{"formula": "V₂GeC", "sg": "P6₃/mmc", "xc": "rev-vdW-DF2", "magnetic moment [μB per formula unit]": 0.00}
{"formula": "Eu₂Cd₂As₃", "sg": "C2/m", "xc": "PBE+U", "total magnetic moment [μB per formula unit]": 13.99}
{"formula": "Ti₁₀CoSnSb₄", "sg": "I422", "xc": "r2SCAN", "magnetic moment per formula unit [μB]": 1.68}
{"formula": "Li₂Ce", "sg": "Fd3̄m", "xc": "PBEsol", "remark": "another spin order may be lower", "net magnetic moment [μB per formula unit]": 1.84}
{"formula": "CsRb₃Co₂O₅", "sg": "C2/c", "xc": "PBE+U", "magnetic moment [μB/formula unit]": 0.00}
{"formula": "SrNi₂Si₄", "sg": "Fddd", "xc": "PBE", "net moment per formula unit [μB]": 0.00}
{"formula": "NaMo₂O₄F₅", "sg": "C2", "xc": "HSE06+D3", "total magnetic moment [μB/formula unit]": 0.00}
{"formula": "Zn2TiMoN4", "sg": "I4/mmm", "xc": "r2SCAN", "remark": "the magnetic order is undecided", "magnetic moment [μB/formula unit]": 0.70}
{"formula": "V₃GaC", "sg": "Pnma", "xc": "r2SCAN", "total spin moment [μB/formula unit]": 0.00}
{"formula": "La2Zr2O7", "sg": "Fd-3m", "xc": "HSE06", "total magnetization [μB per formula unit]": 0.00}
{"formula": "PtCo₃Ge₂", "sg": "P4mm", "xc": "r2SCAN", "remark": "another spin order may be lower", "total magnetization [μB per formula unit]": 3.04}
{"formula": "RbCoF3", "sg": "Pm-3m", "xc": "optB88-vdW", "remark": "in its own antiferromagnetic order", "net magnetic moment [μB/formula unit]": 0.00}
{"formula": "1T-vanadous chloride", "xc": "r2SCAN+U", "magnetic moment per formula unit [μB]": 0.00}
{"formula": "DyWN₂", "sg": "P6₃/mmc", "xc": "r2SCAN", "remark": "4f moments left out", "total magnetic moment [μB/formula unit]": 0.00}
{"formula": "RbMg4P3", "sg": "R-3m", "xc": "r2SCAN+rVV10", "total magnetic moment [μB per formula unit]": 0.00}
{"formula": "CuIn5S8", "sg": "F-43m", "xc": "r2SCAN", "magnetic moment per formula unit [μB]": 0.00}
{"formula": "ReTeSe", "sg": "P1̄", "xc": "r2SCAN+rVV10", "net magnetic moment [μB/formula unit]": 0.00}
{"formula": "Sr₆Sn₂NS", "sg": "Fm3̄m", "xc": "r2SCAN+rVV10", "net magnetic moment [μB per formula unit]": 0.00}
{"formula": "brownmillerite Sr₂In₂O₅", "sg": "Ima2", "xc": "r2SCANh", "total magnetic moment [μB/formula unit]": 0.00}
{"formula": "NpOSe", "sg": "P4/nmm", "xc": "r2SCAN", "remark": "the magnetic order is undecided", "total spin moment per formula unit [μB]": 3.0}
{"formula": "Fe₂SnS₄", "sg": "Cmmm", "xc": "r2SCAN", "magnetic moment per formula unit [μB]": 0.00}
{"formula": "Cd₂TeSe", "sg": "I4̄2d", "xc": "r2SCAN", "magnetic moment [μB/formula unit]": 0.00}
{"formula": "normal spinel manganese gallium oxide", "xc": "HSE06", "remark": "not the ground state", "magnetic moment per formula unit [μB]": 5.00}
{"formula": "TbFe₄Si₂", "sg": "Pnnm", "xc": "r2SCAN", "remark": "4f moments left out", "magnetic moment per formula unit [μB]": 9.25}
{"formula": "Cu3RuO6", "sg": "R-3", "xc": "r2SCAN", "net moment per formula unit [μB]": 1.0}
{"formula": "perovskite CrPuO₃", "xc": "r2SCAN+U", "net moment per formula unit [μB]": 5.0}
{"formula": "HgZnO₂", "sg": "R3̄m", "xc": "HSE06", "magnetic moment per formula unit [μB]": 0.00}
{"formula": "MnRh₆Sn", "sg": "P4/mmm", "xc": "r2SCAN", "magnetic moment [μB/formula unit]": 0.00}
{"formula": "BaCdZn", "sg": "Pnma", "xc": "r2SCAN", "magnetic moment [μB/formula unit]": 0.00}
{"formula": "Ce₂FeRu₃", "sg": "R3̄m", "xc": "r2SCAN", "total magnetization [μB per formula unit]": 0.00}
{"formula": "hexagonal Ni₃Sn", "xc": "PBEsol", "net moment per formula unit [μB]": 0.00}
{"formula": "Y₄In₃Ga", "sg": "Pmm2", "xc": "r2SCAN", "net moment [μB/formula unit]": 0.87}